crystal & space group & method & result \\
\hline
RbIrPoO6 & No. 149 & HSE06 & cell volume V (9 atoms) 160.1 Å³; volume per atom 17.79 Å³ \\
Hg2MgSTe2 & No. 119 & PET-OMat-S (machine-learned potential) & cell volume V 391.1 Å³; number of atoms in the cell 12 \\
Ba2Cu2CoO2S2 & No. 139 & r2SCAN & unit cell volume (Z = 2) 310.7 Å³ \\
GaAlB2N4 & No. 156 & rev-vdW-DF2 & volume of the conventional unit cell (8 atoms) 67.22 Å³; volume per atom 8.402 Å³ \\
CaPd4In2 & No. 136 & PET-OMAD-S (machine-learned potential) & unit cell volume 264.1 Å³; number of atoms in the cell 14 \\
TlGaF6 & No. 148 & r²SCAN+rVV10 & volume of the unit cell (hexagonal axes, Z = 3) 307.4 Å³ \\
Bi2MoO6 & No. 41 & r2SCAN & cell volume V 506.9 Å³; number of atoms in the cell 36; volume per atom 14.08 Å³ \\
Sr2Au3Ga & No. 25 & PET-MAD-S 1.6 (machine-learned potential) & cell volume V 152.7 Å³; number of formula units Z 1; volume per atom 25.45 Å³ \\
Sc4GeAsTe2 & P2/m & vdW-DF-cx & unit-cell volume 180.2 Å³; number of formula units Z 1 \\
SnCO4 & P321 & r2SCAN & unit cell volume 174.3 Å³; number of atoms in the cell 12; volume per atom 14.52 Å³ \\
simple cubic Bi & Pm-3m & PBEsol & unit-cell volume 33.45 Å³; number of atoms in the cell 1; volume per atom 33.45 Å³ \\
C12H20F2GeN2O2 & No. 15 & r²SCAN+rVV10 & unit-cell volume 1278 Å³; number of formula units Z 4 \\
MnTiTe2 & No. 12 & r²SCAN+rVV10 & unit cell volume (32 atoms) 759.0 Å³; volume per atom 23.72 Å³ \\
Mo2S3Se & P-6m2 & optB88-vdW & cell volume (12 atoms) 227.7 Å³; volume per atom 18.97 Å³ \\
dhcp Al & - & PBEsol & unit cell volume 64.35 Å³; number of atoms in the cell 4; volume per atom 16.09 Å³ \\
Sr2AuAl & No. 160 & r2SCAN & volume of the unit cell (hexagonal axes) 432.1 Å³; number of atoms in the cell 12 \\
Nb7Sn & No. 139 & GFN1-xTB (tight binding) & cell volume (16 atoms) 294.7 Å³; volume per atom 18.42 Å³ \\
PdNbO4 & P2/c & r2SCAN & volume of the conventional unit cell 137.0 Å³; number of atoms in the cell 12 \\
AuIn5 & P4/mmm & r2SCAN & unit-cell volume 146.4 Å³; number of formula units Z 1; volume per atom 24.39 Å³ \\
Y5Sb4Te & Immm & r²SCAN+rVV10 & unit cell volume (Z = 2) 589.0 Å³ \\
SrCaPt2Ga & No. 44 & HSE06 & unit cell volume 226.6 Å³; number of atoms in the cell 10 \\
LaScF6 & No. 164 & PBE & unit cell volume (Z = 1) 122.0 Å³ \\
trigonal BaSi2 & - & PET-OMat-S (machine-learned potential) & unit cell volume (Z = 1) 77.22 Å³ \\
AgPt & No. 129 & vdW-DF-cx & volume of the conventional unit cell 63.78 Å³; number of formula units Z 2 \\